Simulation summary

YbBr2 (space group Pnnm) by r2SCAN+rVV10 shifted to the HSE06 gap → refractive index at long wavelengths 1.86, electronic permittivity 3.44, refractive index at 589 nm 1.91, birefringence at long wavelengths 0.053, birefringence at 589 nm 0.071, Abbe number 17
SbS2 (space group C2/m) by r2SCAN+rVV10 → gap slope with pressure -93.0 meV/GPa, calculated gap slope with log volume 2.34 eV, calculated least direct gap slope with log volume 2.19 eV, hydrostatic bulk modulus 25.2 GPa
film of α-AlAsO4(01-12) on trigonal SiO2(01-11) by r2SCAN+rVV10 → shortest distance across 1.59 Å
GaSb-I by r2SCAN+rVV10 → distance to the next valence band 0.00 eV
Pb3HgTe4 (space group P4/mmm), at 8 GPa by r²SCAN → lattice constant a 4.343 Å, lattice constant c 12.32 Å, density 9.518 g/cm³, mean distance to the nearest neighbour 3.045 Å, shortest distance from Hg to its first shell of neighbours 3.024 Å, longest distance from Hg to its first shell of neighbours 3.071 Å
Al6Zn5Ag (space group Cmmm) by r²SCAN → wavelength (dip in reflectance) 570 nm, reflectance (dip in reflectance) 74 %
CaLiBr3Cl2 (space group Pnma) by HSEsol → volume 27.5 Å³/atom
Co3Mg2O8 (space group P-1), for T = 600 K by r2SCAN+U → lattice thermal conductivity within one 100 nm grain (a) 7.4 W/(m K), lattice thermal conductivity within one 100 nm grain (b) 7.9 W/(m K), lattice thermal conductivity within one 100 nm grain (c) 5.3 W/(m K)